Calculated properties

* Sr2CaV2O8 (space group R-3m), holes: r²SCAN + spin-orbit coupling maximum PF/τ at 300 K 28 ×10¹⁰ W/(m K² s), maximum PF/τ at 600 K 40 ×10¹⁰ W/(m K² s), maximum PF/τ at 900 K 41 ×10¹⁰ W/(m K² s)
* LaMgGa (space group #189), positive charge carriers (holes): HSE06 + spin-orbit coupling maximum PF/τ at 300 K 9.1 ×10¹⁰ W/(m K² s), maximum PF/τ at 600 K 21 ×10¹⁰ W/(m K² s), maximum PF/τ at 900 K 23 ×10¹⁰ W/(m K² s)
* La₂SnO₅ (space group #62), electron transport: HSE06 + spin-orbit coupling maximum PF/τ at 300 K 2.8 ×10¹⁰ W/(m K² s), maximum PF/τ at 600 K 7.3 ×10¹⁰ W/(m K² s), maximum PF/τ at 900 K 12 ×10¹⁰ W/(m K² s)
* SrGaNbO5 (space group C2/c), electrons: HSE06 + spin-orbit coupling maximum PF/τ at 300 K 12 ×10¹⁰ W/(m K² s), maximum PF/τ at 600 K 35 ×10¹⁰ W/(m K² s), maximum PF/τ at 900 K 56 ×10¹⁰ W/(m K² s)
* Sr₄Al₆CrO₁₆ (space group #119), electron transport: HSE06 + spin-orbit coupling (remark: The electrons are so heavy that they may hop rather than move in bands, which the calculation assumes) maximum PF/τ at 300 K 3.3 ×10¹⁰ W/(m K² s), maximum PF/τ at 600 K 2.6 ×10¹⁰ W/(m K² s), maximum PF/τ at 900 K 2.0 ×10¹⁰ W/(m K² s)
* RbAl(NH₂)₄ (space group #85), positive charge carriers (holes): HSE06 + spin-orbit coupling (remark: The holes are so heavy that they may hop rather than move in bands, which the calculation assumes) maximum PF/τ at 300 K 12 ×10¹⁰ W/(m K² s), maximum PF/τ at 600 K 18 ×10¹⁰ W/(m K² s), maximum PF/τ at 900 K 18 ×10¹⁰ W/(m K² s)
* Bi14Mo5O36 (space group C2), holes: r²SCAN + spin-orbit coupling (remark: The holes are so heavy that they may hop rather than move in bands, which the calculation assumes) maximum PF/τ at 300 K 2.9 ×10¹⁰ W/(m K² s), maximum PF/τ at 600 K 3.6 ×10¹⁰ W/(m K² s)
* AgGa(SO4)2 (space group C2/m), electrons: HSE06 + spin-orbit coupling maximum PF/τ at 300 K 2.9 ×10¹⁰ W/(m K² s), maximum PF/τ at 600 K 8.1 ×10¹⁰ W/(m K² s), maximum PF/τ at 900 K 15 ×10¹⁰ W/(m K² s)
* Ca₂NbN₃ (space group #15), electron transport: HSE06 + spin-orbit coupling maximum PF/τ at 300 K 6.8 ×10¹⁰ W/(m K² s), maximum PF/τ at 600 K 18 ×10¹⁰ W/(m K² s), maximum PF/τ at 900 K 33 ×10¹⁰ W/(m K² s)
* Sr4Ta2O9 (space group P63/m), electrons: r²SCAN + spin-orbit coupling maximum PF/τ at 600 K 5.7 ×10¹⁰ W/(m K² s), maximum PF/τ at 900 K 6.7 ×10¹⁰ W/(m K² s)
* La₂CuSbS₅ (space group #46), electron transport: r²SCAN + spin-orbit coupling maximum PF/τ at 300 K 13 ×10¹⁰ W/(m K² s), maximum PF/τ at 600 K 18 ×10¹⁰ W/(m K² s), maximum PF/τ at 900 K 19 ×10¹⁰ W/(m K² s)
* SrMg(SO₄)₂ (space group #148), electron transport: r²SCAN + spin-orbit coupling maximum PF/τ at 300 K 2.9 ×10¹⁰ W/(m K² s), maximum PF/τ at 600 K 10 ×10¹⁰ W/(m K² s), maximum PF/τ at 900 K 23 ×10¹⁰ W/(m K² s)
* WNiP₂ (space group #194), electron transport: HSE06 + spin-orbit coupling maximum PF/τ at 600 K 1.2 ×10¹⁰ W/(m K² s), maximum PF/τ at 900 K 4.0 ×10¹⁰ W/(m K² s)
* langasite-type La₃Zn₃Ge₂SbO₁₄, positive charge carriers (holes): r²SCAN + spin-orbit coupling (remark: The holes are so heavy that they may hop rather than move in bands, which the calculation assumes) maximum PF/τ at 300 K 9.8 ×10¹⁰ W/(m K² s), maximum PF/τ at 600 K 13 ×10¹⁰ W/(m K² s), maximum PF/τ at 900 K 14 ×10¹⁰ W/(m K² s)
* CaAgP (space group #189), positive charge carriers (holes): r²SCAN + spin-orbit coupling (remark: The undoped crystal's own electrons and holes change the coefficient by 10 μV/K or more up to 10¹⁸ per cm³ at 300 K, up to 10¹⁹ at 600 K and up to 10¹⁹ at 900 K, and the second set's often at heavier doping and lower temperature too. Those values hang on the gap, and on giving electrons and holes the same relaxation time. r2SCAN usually makes a gap too narrow. HSE06 gives these bands a gap of 0.18 eV) maximum S²σ/τ at 300 K for abs(S) ≥ 100 μV/K 2.1 ×10¹⁰ W/(m K² s), maximum S²σ/τ at 600 K for abs(S) ≥ 100 μV/K 5.0 ×10¹⁰ W/(m K² s), maximum S²σ/τ at 900 K for abs(S) ≥ 100 μV/K 9.8 ×10¹⁰ W/(m K² s)
* NaTbSe₂ (space group #166), positive charge carriers (holes): r²SCAN + spin-orbit coupling maximum S²σ/τ at 300 K for abs(S) ≥ 100 μV/K 7.3 ×10¹⁰ W/(m K² s)